First-principles data

Within PBE, RhCoPd2 in C2/m is found to have a unit cell volume (8 atoms) of 113.2 Å³ and a volume per atom of 14.15 Å³.

orthorhombic LiRu3Al4 in Pmmm was studied in LDA, where its conventional cell volume equals 104.1 Å³, its number of atoms in the cell equals 8 and its volume per atom equals 13.01 Å³.

orthorhombic SnSi4 in Imm2 was studied in GFN1-xTB (tight binding), where its unit cell volume (20 atoms) equals 471.2 Å³.

rhombohedral LiNO3 (lithium nitrate) in R-3c was studied in optB88-vdW, where its unit cell volume (hexagonal axes) equals 286.2 Å³, its number of formula units Z equals 6 and its volume per atom equals 9.540 Å³.

Within r²SCAN, orthorhombic Ba4Ir5Cd in Pmmm is found to have a volume of the unit cell of 255.1 Å³, a number of atoms in the cell of 10 and a volume per atom of 25.51 Å³.

monoclinic Cd3Hg3Se2Te4 in Cm was studied in PET-OMAD-S (machine-learned potential), where its unit cell volume equals 775.2 Å³ and its number of formula units Z equals 2.

Na2YTiS4 in P2/m was studied in r²SCAN, where its volume of the conventional unit cell equals 165.8 Å³, its number of atoms in the cell equals 8 and its volume per atom equals 20.73 Å³.

Sc2AlN3 in P-3m1 was studied in revTPSS, where its volume of the unit cell equals 62.81 Å³ and its number of formula units Z equals 1.

Within r²SCAN+SOC, monoclinic Ti2VGeSi5 in C2 is found to have a cell volume of 247.7 Å³ and a number of atoms in the cell of 18.

trigonal Pt2NiCuAl6 in P3m1 was studied in r²SCAN+rVV10, where its cell volume V (Z = 1) equals 149.6 Å³.

Within PET-OMAD-S (machine-learned potential), scheelite-type yttrium orthovanadate is found to have a unit-cell volume of 278.4 Å³, a number of formula units Z of 4 and a volume per atom of 11.60 Å³.

Within r²SCAN, orthorhombic CaMg3Ni in Cmmm is found to have a volume of the unit cell of 444.0 Å³ and a number of atoms in the cell of 20.

tetragonal ScAlSn in I4/mmm was studied in LDA, where its cell volume V (12 atoms) equals 237.4 Å³.

Within r²SCAN, rhombohedral CoAlO3 in R-3 is found to have a unit cell volume (hexagonal axes, 30 atoms) of 255.6 Å³ and a volume per atom of 8.520 Å³.

Within MS0, orthorhombic Sr2Au3Ga in Pmm2 is found to have a volume of the conventional unit cell of 151.7 Å³ and a number of atoms in the cell of 6.

Hf3SnO8 in P-4m2 was studied in PBEsol, where its unit-cell volume (Z = 1) equals 131.9 Å³.

Within r²SCAN, MnNi in Pnma is found to have a unit cell volume of 95.36 Å³ and a number of formula units Z of 4.

Within LDA, rhombohedral Ca2N (dicalcium nitride) in R-3m is found to have a cell volume V (hexagonal axes, 9 atoms) of 203.2 Å³ and a volume per atom of 22.58 Å³.

Within LDA, D022 TaNi3 in I4/mmm is found to have a volume of the unit cell of 92.29 Å³ and a number of formula units Z of 2.

chalcopyrite copper aluminum diselenide was studied in rVV10, where its volume of the unit cell equals 360.7 Å³, its number of formula units Z equals 4 and its volume per atom equals 22.54 Å³.

rhombohedral InGa5Sb6 in R3 was studied in r²SCAN, where its conventional cell volume (hexagonal axes, Z = 3) equals 1073 Å³ and its volume per atom equals 29.81 Å³.

Within PBE+U, NaMnF5 in C2/c is found to have a cell volume (28 atoms) of 401.5 Å³.

hexagonal ZrC2 in P6/mmm was studied in PET-OMat-S (machine-learned potential), where its cell volume equals 29.91 Å³, its number of formula units Z equals 1 and its volume per atom equals 9.972 Å³.

Within r²SCAN, TiPtSi2 in Cmcm is found to have a cell volume (Z = 4) of 246.0 Å³.

Within r²SCAN, tetragonal Sc2WRh9 in P4/mmm is found to have a cell volume (12 atoms) of 174.7 Å³.

Within r²SCAN, hexagonal YNi4In6 in P-6m2 is found to have a unit cell volume (Z = 1) of 201.6 Å³.

Within PBEsol, marcasite-type chromium diantimonide (remark: not the ground state; doubtful: it relaxed to a cell whose proportions differ from the given one's by over 8%) is found to have a volume of the conventional unit cell of 128.0 Å³ and a number of atoms in the cell of 6.

Within r²SCAN+U, BeGa2O4 in Pnma is found to have a cell volume V (Z = 4) of 252.3 Å³.

monoclinic Ba4Fe3O10 in C2/m was studied in r²SCAN+U, where its cell volume V equals 493.7 Å³ and its number of formula units Z equals 2.

Within RPBE, tetragonal ZrNbN2 in P4/mmm is found to have a cell volume V of 46.64 Å³ and a number of atoms in the cell of 4.

Within PBE+D3(BJ), antifluorite potassium sulfide is found to have a unit cell volume of 400.0 Å³ and a number of atoms in the cell of 12.

orthorhombic CaMoN2 in Pmmn was studied in r²SCAN, where its cell volume V equals 102.2 Å³, its number of atoms in the cell equals 8 and its volume per atom equals 12.78 Å³.